Computed values

According to r²SCAN+U, Ca₂FePdO₆ [C2/m] has an elastic stiffness C11 of 259 GPa, an elastic stiffness C12 of 85.7 GPa, an elastic stiffness C13 of 130 GPa, an elastic stiffness C22 of 234 GPa, an elastic stiffness C23 of 121 GPa and an elastic stiffness C33 of 269 GPa.